{"compound": "CoRh3Sn8", "space_group": "P422", "method": "optB86b-vdW", "computed bandgap [eV]": 0.0}
{"compound": "ScRh2PtB", "space_group": "P4/mmm", "system": "constrained to the ScRh2NiB lattice", "method": "PET-OMat-S (machine-learned potential)", "lowest Γ-point phonon frequency excluding acoustic modes (imaginary reported as negative) [1/cm]": 53.14}
{"compound": "chalcopyrite MgGeP2", "system": "lithium substituting for magnesium", "method": "HSE06 hybrid DFT", "remark": "further charges may be stable", "E(0/-1) - E_VBM [eV]": 0.05, "E_CBM - E(0/-1) [eV]": 2.06}
{"compound": "C7H5ONS", "space_group": "P2_1", "method": "r2SCAN+rVV10", "per-atom electron population of the occupied C(2p) states": 2.7, "centroid of the occupied C 2p PDOS (E_VBM = 0) [eV]": -5.21, "per-atom electron population of the occupied H(1s) states": 0.7, "centroid of the occupied H 1s PDOS (E_VBM = 0) [eV]": -6.41, "per-atom electron population of the occupied O(2p) states": 4.3, "centroid of the occupied O 2p PDOS (E_VBM = 0) [eV]": -6.23}
{"compound": "LaAuN", "space_group": "P4/nmm", "method": "optPBE-vdW", "remark": "without LO-TO splitting", "maximum zone-center phonon frequency (no LO-TO splitting) [1/cm]": 420}
{"compound": "Hf3Ti2As3", "space_group": "P63/mcm", "method": "r2SCAN meta-GGA", "maximum ρλ over the transport axes [×10⁻¹⁶ Ω m²]": 24.5}
{"compound": "CaMn2P2", "space_group": "P-3m1", "system": "for T = 600 K", "method": "r2SCAN meta-GGA", "frequency ω at which the normalized cumulative κL of 100 nm grains reaches 50% [1/cm]": 82, "frequency ω at which the normalized cumulative κL of 100 nm grains reaches 90% [1/cm]": 153}
{"compound": "Nb", "space_group": "Im-3m", "method": "SCAN", "stiffness matrix element C33 [GPa]": 248}
{"compound": "NiIr2S4", "space_group": "Fd-3m", "method": "r2SCAN meta-GGA", "magnitude of CQ(S) [MHz]": 2.23, "highest NQR transition frequency for S [MHz]": 1.11}
{"compound": "Ag3Ga4", "space_group": "C2/m", "method": "r2SCAN meta-GGA", "ε′(633 nm)": -21, "ε2 at 633 nm": 30}
{"compound": "CaSnCl4", "space_group": "C2/m", "method": "HSE06 hybrid DFT", "computed bandgap [eV]": 3.8}
{"compound": "P21/c Ba3P14(10-1) on P63/mmc BaAgSb(10-12)", "method": "r2SCAN+rVV10", "ideal work of separation (W_sep) [J/m2]": 0.51, "minimum atom–atom distance between film and substrate [Å]": 2.52, "interface dipole potential step ΔV [eV]": -0.30}